Computed values

According to DFT (LDA), SnGe in P21 has a volume of the unit cell of 290.7 Å³ and a number of formula units Z of 6.
According to DFT (r2SCAN), sapphire (Al2O3) has a volume of the unit cell (hexagonal axes, Z = 6) of 255.0 Å³.
At the DFT (PBE) level, HgZrTa2O8 in Cm shows a volume of the unit cell of 330.7 Å³ and a number of atoms in the cell of 24.
At the optB86b-vdW level, TaCo in Pm-3m (remark: not the ground state) shows a volume of the unit cell of 28.51 Å³ and a number of formula units Z of 1.
At the DFT (PBEsol) level, ScNb2 in P63/mmc shows a volume of the unit cell (6 atoms) of 112.0 Å³.
At the DFT (r2SCAN) level, Li4BaYb2As4 in Immm shows a volume of the unit cell (22 atoms) of 464.2 Å³.
According to r2SCAN+rVV10, AlB2N3 in Fmm2 has a volume of the unit cell (Z = 4) of 240.8 Å³.
At the AM05 level, LuOH in R-3m shows a volume of the unit cell (hexagonal axes, Z = 6) of 208.6 Å³.